r2SCAN+rVV10 run on Mn2RuTe6 (No. 162) finished: layer work function = 4.99 eV, layer net moment = 5.55 μB per formula unit, layer thickness between outermost nuclei = 3.20 Å, layer strain when freed = -5.3 %, layer spacing in the crystal = 5.78 Å, shortest contact between layers = 3.62 Å